Simulation summary

Mg$_{5}$Au$_{2}$Ga$_{5}$ [C2/m]; r²SCAN; states at Fermi level with spin-orbit coupling 0.29 per eV per atom